r²SCAN predicts that defect stannite zinc selenogallate has a CBM effective mass of 0.17 mₑ.
r²SCAN predicts that Li2TiOS2 (space group P21/c) has a CBM effective mass of 3.30 mₑ.
r²SCAN gives cubic Al₄La₁₇Ge₉N₃₃ (space group F-43m, No. 216) a CBM effective mass of 1.10 mₑ.
BEEF-vdW predicts that monoclinic CCl₃F₃Pb (space group C2/m, No. 12) has a CBM effective mass of 1.83 mₑ.
r²SCAN+U+rVV10 gives rhombohedral Mn₄HgBr₈ (space group R-3m, No. 166) a CBM effective mass of 1.70 mₑ.
TM predicts that Pb3Sn2SeTe4 (space group R-3m) (remark: doubtful: the gap is so narrow that the bands may be inverted) has a CBM effective mass of 0.13 mₑ.
r²SCAN gives monoclinic KGeH₃ (germylpotassium) (space group P2₁/m, No. 11) a CBM effective mass of 0.62 mₑ.
r²SCAN+rVV10 gives tetragonal PdRbPS₄ (space group I4/mcm, No. 140) a CBM effective mass of 0.73 mₑ.
r²SCAN predicts that trigonal PuYCaO₆ (space group P-31c, No. 163) has a CBM effective mass of 20.00 mₑ.
mBEEF predicts that tetragonal ordered Sr₀.₈Ba₀.₂Te (space group I4/mmm, No. 139) has a CBM effective mass of 0.42 mₑ.
GLLB-SC gives orthorhombic MgB₄ (magnesium tetraboride) (space group Pnma, No. 62) a CBM effective mass of 0.47 mₑ.
r²SCAN+rVV10 gives orthorhombic C₇H₁₀S₂ (space group Fdd2, No. 43) a CBM effective mass of 4.20 mₑ.
PBEsol+D3 predicts that triclinic N (elemental nitrogen) (space group P-1, No. 2) (1 GPa) has a CBM effective mass of 1.19 mₑ.
optB88-vdW gives CdZnGeSe4 (space group I-4) a CBM effective mass of 0.12 mₑ.
r²SCAN+rVV10 predicts that C4H14Cl2N2O (space group C2/c) has a CBM effective mass of 0.75 mₑ.
r²SCAN, without spin-orbit coupling, over all directions predicts that monoclinic Cu₂SiS₃ has a CBM effective mass of 0.33 mₑ.